With DFT-HSE06, we obtain for BaTi2O5 (C2, No. 5) a unit-cell volume (48 atoms) of 610.1 Å³.
Calculations on Bi-II with DFT-PBEsol yield a cell volume (4 atoms) of 129.1 Å³.
With DFT-r2SCAN, we obtain for In2SiSTe2 (P3m1) a unit-cell volume (Z = 1) of 161.4 Å³.
With r2SCAN+rVV10, we obtain for AgW2SbO8 (C2/m) a volume of the unit cell (48 atoms) of 635.0 Å³.
With DFT-r2SCAN, we obtain for H-phase Ti2AlC a unit cell volume of 110.8 Å³ and a number of atoms in the cell of 8.
Calculations on cristobalite-type GeO2 (P41212, No. 92) with MACE-MPA-0+D3(BJ) (machine-learned potential) yield a cell volume V of 178.9 Å³ and a number of atoms in the cell of 12.
With DFT-r2SCAN, we obtain for CuSi2P3 (Cc, No. 9) a conventional cell volume (Z = 4) of 427.9 Å³.
Calculations on HfNb3C2P2 (P3m1, No. 156) with r2SCAN+rVV10+SOC yield a unit-cell volume of 111.0 Å³ and a number of formula units Z of 1.